{"compound": "Zr3Si", "space_group": "P42/n", "method": "r²SCAN", "energy above hull [meV/atom]": 24, "cohesive energy [eV/atom]": 6.03, "states at Fermi level [per eV per atom]": 1.02, "unenhanced Sommerfeld coefficient [mJ/(mol K²)]": 9.60, "density [g/cm³]": 6.06}
{"compound": "ZrNp3Na4S8", "space_group": "R-3m", "method": "r²SCAN", "energy above hull [meV/atom]": 23, "cohesive energy [eV/atom]": 4.78, "states at Fermi level [per eV per atom]": 0.17, "unenhanced Sommerfeld coefficient [mJ/(mol K²)]": 6.4, "density [g/cm³]": 5.21, "formation energy with spin-orbit coupling [eV/atom]": -1.827}
{"compound": "Pt4RhRu4", "space_group": "I4/mmm", "method": "r²SCAN", "energy above hull [meV/atom]": 11, "cohesive energy [eV/atom]": 5.95, "states at Fermi level [per eV per atom]": 0.92, "unenhanced Sommerfeld coefficient [mJ/(mol K²)]": 19.44, "density [g/cm³]": 16.61, "formation energy with spin-orbit coupling [eV/atom]": -0.026}
{"compound": "Ni5P4", "space_group": "P63mc", "method": "r²SCAN", "energy above hull [meV/atom]": 0.0, "cohesive energy [eV/atom]": 4.59, "states at Fermi level [per eV per atom]": 0.32, "unenhanced Sommerfeld coefficient [mJ/(mol K²)]": 6.75, "density [g/cm³]": 6.46}
{"compound": "Mo2W4VTa", "space_group": "P-4m2", "method": "r²SCAN", "energy above hull [meV/atom]": 21, "cohesive energy [eV/atom]": 7.07, "states at Fermi level [per eV per atom]": 0.41, "unenhanced Sommerfeld coefficient [mJ/(mol K²)]": 7.68, "density [g/cm³]": 15.3, "formation energy with spin-orbit coupling [eV/atom]": -0.092}
{"compound": "Pd5Nb", "space_group": "Cmmm", "method": "r²SCAN", "energy above hull [meV/atom]": 0.0, "cohesive energy [eV/atom]": 4.85, "states at Fermi level [per eV per atom]": 0.56, "unenhanced Sommerfeld coefficient [mJ/(mol K²)]": 7.86, "density [g/cm³]": 11.38}
{"compound": "Pd4SrK", "space_group": "F-43m", "method": "r²SCAN", "energy above hull [meV/atom]": 0.0, "cohesive energy [eV/atom]": 3.58, "states at Fermi level [per eV per atom]": 0.46, "unenhanced Sommerfeld coefficient [mJ/(mol K²)]": 6.48, "density [g/cm³]": 7.66}
{"compound": "ZrLa7", "space_group": "Fm-3m", "method": "r²SCAN", "energy above hull [meV/atom]": 101, "cohesive energy [eV/atom]": 4.05, "states at Fermi level [per eV per atom]": 1.60, "unenhanced Sommerfeld coefficient [mJ/(mol K²)]": 30.16, "density [g/cm³]": 6.37}
{"compound": "LaNi6Si4", "space_group": "P-6m2", "method": "r²SCAN", "energy above hull [meV/atom]": 49, "cohesive energy [eV/atom]": 5.20, "states at Fermi level [per eV per atom]": 0.54, "unenhanced Sommerfeld coefficient [mJ/(mol K²)]": 14.1, "density [g/cm³]": 7.01}
{"compound": "MoNb15O41", "space_group": "C2", "method": "r²SCAN", "energy above hull [meV/atom]": 23, "cohesive energy [eV/atom]": 6.63, "states at Fermi level [per eV per atom]": 0.09, "unenhanced Sommerfeld coefficient [mJ/(mol K²)]": 12.5, "density [g/cm³]": 4.48}
{"compound": "YbKS2", "space_group": "R-3m", "method": "r²SCAN", "energy above hull [meV/atom]": 0.0, "cohesive energy [eV/atom]": 4.13, "states at Fermi level [per eV per atom]": 0.48, "unenhanced Sommerfeld coefficient [mJ/(mol K²)]": 4.48, "density [g/cm³]": 4.54, "formation energy with spin-orbit coupling [eV/atom]": -1.963}
{"compound": "Zn6SrBa5", "space_group": "Cmmm", "method": "r²SCAN", "energy above hull [meV/atom]": 37, "cohesive energy [eV/atom]": 1.89, "states at Fermi level [per eV per atom]": 0.68, "unenhanced Sommerfeld coefficient [mJ/(mol K²)]": 19.2, "density [g/cm³]": 4.87}
{"compound": "Al23Ni6La4", "space_group": "C2/m", "method": "r²SCAN", "energy above hull [meV/atom]": 19, "cohesive energy [eV/atom]": 4.34, "states at Fermi level [per eV per atom]": 0.26, "unenhanced Sommerfeld coefficient [mJ/(mol K²)]": 19.8, "density [g/cm³]": 4.49}
{"compound": "PtSrGeSi", "space_group": "Cmcm", "method": "r²SCAN", "energy above hull [meV/atom]": 0.0, "cohesive energy [eV/atom]": 4.87, "states at Fermi level [per eV per atom]": 0.39, "unenhanced Sommerfeld coefficient [mJ/(mol K²)]": 3.72, "density [g/cm³]": 7.68, "formation energy with spin-orbit coupling [eV/atom]": -0.858}
{"compound": "Ga2InLa6", "space_group": "Immm", "method": "r²SCAN", "energy above hull [meV/atom]": 35, "cohesive energy [eV/atom]": 3.98, "states at Fermi level [per eV per atom]": 0.91, "unenhanced Sommerfeld coefficient [mJ/(mol K²)]": 19.35, "density [g/cm³]": 6.13}
{"compound": "In2Ag5O6", "space_group": "P-31m", "method": "r²SCAN", "energy above hull [meV/atom]": 26, "cohesive energy [eV/atom]": 3.58, "states at Fermi level [per eV per atom]": 0.45, "unenhanced Sommerfeld coefficient [mJ/(mol K²)]": 13.9, "density [g/cm³]": 7.82}
{"compound": "AlLu", "space_group": "Pbcm", "method": "r²SCAN", "energy above hull [meV/atom]": 0.0, "cohesive energy [eV/atom]": 4.41, "states at Fermi level [per eV per atom]": 0.71, "unenhanced Sommerfeld coefficient [mJ/(mol K²)]": 3.32, "density [g/cm³]": 7.70}
{"compound": "BiZnPd2", "space_group": "P4/mmm", "method": "r²SCAN", "energy above hull [meV/atom]": 134, "cohesive energy [eV/atom]": 3.30, "states at Fermi level [per eV per atom]": 0.35, "unenhanced Sommerfeld coefficient [mJ/(mol K²)]": 3.36, "density [g/cm³]": 11.48, "formation energy with spin-orbit coupling [eV/atom]": -0.274}
{"compound": "SnGa5Ca5", "space_group": "P-6m2", "method": "r²SCAN", "energy above hull [meV/atom]": 56, "cohesive energy [eV/atom]": 3.11, "states at Fermi level [per eV per atom]": 0.35, "unenhanced Sommerfeld coefficient [mJ/(mol K²)]": 9.1, "density [g/cm³]": 4.19, "formation energy with spin-orbit coupling [eV/atom]": -0.581}
{"compound": "In2Ba4F", "space_group": "I4/mmm", "method": "r²SCAN", "energy above hull [meV/atom]": 78, "cohesive energy [eV/atom]": 3.16, "states at Fermi level [per eV per atom]": 0.50, "unenhanced Sommerfeld coefficient [mJ/(mol K²)]": 8.33, "density [g/cm³]": 4.78}
{"compound": "BaSrPt4Sn2", "space_group": "P-6m2", "method": "r²SCAN", "energy above hull [meV/atom]": 101, "cohesive energy [eV/atom]": 4.93, "states at Fermi level [per eV per atom]": 0.44, "unenhanced Sommerfeld coefficient [mJ/(mol K²)]": 8.40, "density [g/cm³]": 10.35, "formation energy with spin-orbit coupling [eV/atom]": -0.757}
{"compound": "Ni8Ga2Sb", "space_group": "C2/m", "method": "r²SCAN", "energy above hull [meV/atom]": 70, "cohesive energy [eV/atom]": 4.31, "states at Fermi level [per eV per atom]": 0.81, "unenhanced Sommerfeld coefficient [mJ/(mol K²)]": 20.9, "density [g/cm³]": 9.39, "formation energy with spin-orbit coupling [eV/atom]": -0.178}
{"compound": "CuRh5Y2B2", "space_group": "P4/mbm", "method": "r²SCAN", "energy above hull [meV/atom]": 59, "cohesive energy [eV/atom]": 5.86, "states at Fermi level [per eV per atom]": 0.47, "unenhanced Sommerfeld coefficient [mJ/(mol K²)]": 11.2, "density [g/cm³]": 9.23}
{"compound": "Ga3AuLa2", "space_group": "Fmmm", "method": "r²SCAN", "energy above hull [meV/atom]": 37, "cohesive energy [eV/atom]": 4.13, "states at Fermi level [per eV per atom]": 0.66, "unenhanced Sommerfeld coefficient [mJ/(mol K²)]": 9.30, "density [g/cm³]": 7.87, "formation energy with spin-orbit coupling [eV/atom]": -0.838}